Within r²SCAN, against HSE06's band edges, an interstitial Zn atom (Zn_i) in ordered Ga1.5Al0.5O3 (P-1, No. 2) is found to have a depth ΔE of the deepest defect level from the closer of E_c and E_v of 0.99 eV.